Calculated properties

- HgGa4As4S (11-20) surface (space group R3m), thickness t = 4.0 Å: AM05 (remark: doubtful: the cells may differ in a second way, such as a distortion that only some of them made, so their differences needn't come from the stated change) calculated energy gap 1.75 eV
- Fe3CoMn2 (space group C2/m), biaxially strained by -1.6% in the (001) plane: PBEsol+DMFT calculated energy gap 0.00 eV